Computed values

Y6BiS4 (Cmcm)
functional: r²SCAN
Bader volume averaged over Y sites: 17.4 Å3
Bader volume averaged over Bi sites: 44.2 Å3
Bader volume averaged over S sites: 27.3 Å3

La2MgPdO6 (R-3, No. 148)
functional: r²SCAN
conduction-band effective mass: 1.80 m₀

ordered Mg0.5Zn0.5Te0.5Se0.5 (R3m, No. 160)
functional: r²SCAN+rVV10
E_above_hull: 38 meV per atom
cohesive energy per atom: 3.14 eV per atom
density ρ: 4.51 g cm⁻³
formation enthalpy with spin-orbit coupling: -0.960 eV per atom

Bi2BrF5 (Immm, No. 71)
functional: r²SCAN
distance between the nearest bismuth and fluorine atoms: 2.20 angstrom
distance between the nearest bismuth and bromine atoms: 3.18 angstrom

Ca2MgNi9 (R-3m, No. 166)
functional: r²SCAN + spin-orbit coupling
magnetic hardness parameter κ: 2.60
upper limit of the energy product: 11 kJ/m³
μ₀M_spin: 0.24 T

BaHfN2 (P4/nmm), interstitial H, in the growth that favours it most
functional: r²SCAN with HSE06 band edges
formation energy (EF = Eg/2): 0.31 eV

W3VSi2C6 (P3m1, No. 156), at 5 GPa
functional: r²SCAN
min. optical phonon freq. at Γ (imag. as negative): 36.88 1/cm

CsGdZnSe3 (Cmcm, No. 63), 600 K
functional: r²SCAN+rVV10
lattice thermal conductivity κL: 0.73 W m⁻¹ K⁻¹
lattice thermal conductivity κ_pure of isotopically pure material: 0.73 W m⁻¹ K⁻¹
phonon thermal conductivity for a grain size of 100 nm: 0.64 W m⁻¹ K⁻¹
lattice thermal diffusivity: 0.53 mm²/s
isochoric heat capacity per unit volume: 1.37 MJ/(m³ K)
mode-heat-capacity-weighted average anharmonic linewidth as a percentage of frequency: 4.8

Mg2AsN3 (Cmc2_1, No. 36), substitutional vanadium impurity at the magnesium site
functional: r²SCAN with HSE06 band edges
unpaired electron number in the q = +3 state: 0.00
unpaired electron number in the q = +2 state: 1
unpaired electron number in the q = +1 state: 2
unpaired electron number in the q = 0 state: 3

SiO2(101) [P4_12_12]/foordite SnNb2O6(001) interface
functional: r²SCAN+rVV10
minimum atom–atom distance between film and substrate: 1.63 angstrom

hexagonal Yb3Si5(10-10)/orthorhombic MoO3(100) interface
functional: r²SCAN+rVV10
remark: this method failed a lab check: work of separation
ideal work of separation: 3.19 J/m²

calcium oxalate (CaC2O4) (Pmna, No. 53), substitutional fluorine impurity at the oxygen site (F(O)), Wyckoff position 4h (0, 0.47, 0.18)
functional: r²SCAN with HSE06 band edges
unpaired electron number in the q = +1 state: 0.00
unpaired electron number in the q = 0 state: 1

ordered Hg0.5Cd0.5S (Pmn2_1, No. 31)
functional: r²SCAN+rVV10 and r²SCAN
largest thickness-shear coupling k²: 8.1 %
largest effective e31 of a substrate-clamped film: 0.71 C m⁻²
maximum energy harvesting figure of merit: 3.9 GPa

BaAg2GeSeS3 (Cm, No. 8)
functional: r²SCAN + spin-orbit coupling
remark: The undoped crystal's own electrons and holes change the coefficient by 10 μV/K or more up to 10¹⁸ per cm³ at 900 K, and the second set's often at heavier doping and lower temperature too. Those values hang on the gap, and on giving electrons and holes the same relaxation time. r2SCAN usually makes a gap too narrow. HSE06 gives these bands a gap of 1.44 eV
intrinsic carrier density at 600 K: 4.1e+15 per cm³
intrinsic carrier density at 900 K: 1.3e+17 per cm³

orthorhombic magnesium silicon nitride (Pna2_1, No. 33), substitutional phosphorus impurity at the silicon site (P(Si))
functional: DD-RSH-CAM
E(+/-) - E_VBM: 5.71 eV
E_CBM - E(+/-): 0.74 eV

NbWAl6 (P4/mmm, No. 123)
functional: r²SCAN
mean Bader effective charge QB of Nb: -0.64 e
mean Bader effective charge QB of W: -3.71 e
mean Bader effective charge QB of Al: 0.73 e

Cs2SnBr2Cl4 (I4/mmm, No. 139), substitutional iodine impurity at the bromine site (I(Br)), 1 out of 8
functional: HSE06
remark: doubtful: it includes the strain energy of another functional's geometry
substitution energy E_sub: 0.5 eV

ScCo2Ge2 (I4/mmm)
functional: r²SCAN
per-atom electron population of the occupied Ge(4p) states: 3.1
Ge 4p-band center vs. EF (occupied states): -3.95 eV

Ga4TeS3 (P3m1), -0.75% biaxial strain in the (0001) plane
functional: r²SCAN+D3(BJ)
min. optical phonon freq. at Γ (imag. as negative): 20.41 1/cm

Na2Au2Si (C2/c, No. 15)
functional: r²SCAN
per-atom electron population of the occupied Au(5d) states: 9.7
Au 5d-band center vs. EF (occupied states): -5.07 eV
per-atom electron population of the occupied Si(3p) states: 3.3
Si 3p-band center vs. EF (occupied states): -3.15 eV

HfMoZr2Si4 (Pmmm, No. 47)
functional: vdW-DF-cx
remark: doubtful: it includes the strain energy of another functional's geometry
formation energy: -0.4 eV per atom

La4Co2Cd3 (P2/m, No. 10)
functional: r²SCAN
net magnetic moment μ: 0.0 Bohr magnetons per atom

LaRh2Si2N (I4/mmm, No. 139)
functional: SevenNet-l3i5 (machine-learned potential)
elastic tensor component C44: 31.58 GPa
VRH Poisson's ratio: 0.398
longitudinal sound speed in the polycrystalline material: 5.572 km s⁻¹
speed of sound (shear waves, polycrystal): 2.298 km s⁻¹
elastic Debye temperature θD: 305.7 K

LiP7 (I4_1/acd, No. 142)
functional: r²SCAN
EFG tensor eigenvalue Vzz for Li: -0.112 ×10²¹ V/m²
(Vxx − Vyy)/Vzz at the Li site: 0.04
magnitude of CQ(Li): 0.108 MHz
highest pure quadrupole resonance frequency of lithium: 0.054 MHz